Formula, Space group, Functional, Result
TaNbC2, Pm, DFT (r2SCAN), cell volume 145.2 Å³; number of formula units Z 3; volume per atom 12.10 Å³
TaW₃, Ama2, PBE+SOC, cell volume 267.8 Å³; number of formula units Z 4; volume per atom 16.73 Å³
MoOF₂, C2, r2SCAN+U, cell volume 776.2 Å³; number of atoms in the cell 48
ZnAl₂GeN₄, I4̄2m, r2SCAN+D4, cell volume 172.5 Å³; number of formula units Z 2
Ga₄GeSb₂Se, I4̄2m, r2SCAN+rVV10, cell volume 415.7 Å³; number of formula units Z 2; volume per atom 25.98 Å³
ordered In₀.₇₅Al₀.₂₅P₀.₇₅As₀.₂₅, R3m, SOGGA, cell volume (hexagonal axes) 587.8 Å³; number of atoms in the cell 24
ZrTiNbN₃, P312, hybrid DFT (HSE06), cell volume (Z = 2) 130.6 Å³
Ti5Re24, I-43m, DFT (r2SCAN), cell volume (Z = 2) 883.3 Å³
Ti₂Ag, P2/m, DFT-PBEsol, cell volume (Z = 2) 98.37 Å³
PbGeSTe, Cm, vdW-DF3-opt2, cell volume (16 atoms) 431.5 Å³
Li₄PCl, R3̄m, DFT-PBEsol, "cell volume (hexagonal axes, 18 atoms) 324.2 Å³"
YP₂, P2₁/c, r2SCAN+rVV10, cell volume (12 atoms) 235.6 Å³; volume per atom 19.63 Å³
Mg3Sb2, I41/acd, r2SCANh, cell volume 4686 Å³; number of atoms in the cell 160
Sr₂RhPt₃Si₄, P4̄m2, hybrid DFT (HSE06), cell volume (Z = 1) 178.3 Å³
RaTiO₃, R3̄, r2SCANh, "cell volume (hexagonal axes, Z = 6) 447.0 Å³; volume per atom 14.90 Å³"
Pt₂IrZn, Cmmm, HSE12s, cell volume (8 atoms) 114.7 Å³; volume per atom 14.33 Å³
CuCd₂InSe₄, I4̄2m, r2SCAN+rVV10, cell volume (16 atoms) 419.7 Å³
NaPSe₃, P1̄, DFT (r2SCAN), cell volume 267.6 Å³; number of formula units Z 2; volume per atom 26.76 Å³
rutile PdO₂, -, CHGNet 0.3.0 (machine-learned potential), cell volume (6 atoms) 67.73 Å³
TiPtAs, Pnma, DFT (r2SCAN), cell volume (Z = 4) 190.2 Å³
Ca₄CdAs, P4/mmm, DFT (LDA), cell volume (Z = 1) 177.9 Å³
γ-AgI, -, DFT (r2SCAN), cell volume (8 atoms) 284.4 Å³
Zn2CdMg4STe6, Cm, DFT (r2SCAN), cell volume (Z = 2) 858.3 Å³
ordered CdS₀.₇₅Se₀.₂₅, I4/mmm, LAK, cell volume 354.6 Å³; number of atoms in the cell 16